RbNdTe2 (R-3m) by r²SCAN+rVV10 → electron mass (in the ab plane) 0.42 m_e, electron mass (along c) 0.72 m_e
CaSeO4 (P6422) by r²SCAN → electron mass (in the ab plane) 0.70 m_e, electron mass (along c) 0.50 m_e
Ni15O28 (P-1) by r²SCAN+U → electron mass (at 5° from the normal to the bc plane) 1.9 m_e, electron mass (at 26° from b) 2.2 m_e, electron mass (at 26° from the normal to the ab plane) 3.9 m_e
Cs2LiCrO4 (Cc) by r²SCAN+U → electron mass (at 2° from a) 8.2 m_e
SrMnO4 (strontium manganate(VI)) (P21/c) by r²SCAN+U → electron mass (at 11° from the normal to the ab plane) 4.0 m_e, electron mass (along b) 6.0 m_e, electron mass (at 11° from a) 14 m_e
NiSc7Br12 (R-3) by r²SCAN+rVV10 → electron mass (in the ab plane) 2.6 m_e, electron mass (along c) 1.2 m_e
Rb3(CO3)F (R-3c) by r²SCAN → electron mass (in the ab plane) 0.54 m_e, electron mass (along c) 0.50 m_e
Cu5PS4Cl2 (Amm2) by r²SCAN → electron mass (along b) 0.39 m_e, electron mass (along c) 0.77 m_e, electron mass (along a) 0.78 m_e
Li2ScNpTe4 (P2/m) by r²SCAN+rVV10 → electron mass (along b) 0.29 m_e, electron mass (at 3° from the normal to the bc plane) 0.49 m_e, electron mass (at 3° from c) 0.79 m_e
CsAuAl2Br8 (R-3) by r²SCAN+rVV10 → electron mass (in the ab plane) 0.49 m_e, electron mass (along c) 0.81 m_e
P2TeSe6 (R3) by r²SCAN+rVV10 → electron mass (in the ab plane) 1.7 m_e, electron mass (along c) 2.1 m_e
LaRhO3 (lanthanum rhodate) (Cmcm) by r²SCAN → electron mass (along a) 0.89 m_e, electron mass (along b) 2.4 m_e, electron mass (along c) 6.4 m_e